Within rVV10, SrPtCl₆ [R3̄m] is found to have a unit cell volume (hexagonal axes, 24 atoms) of 607.0 Å³.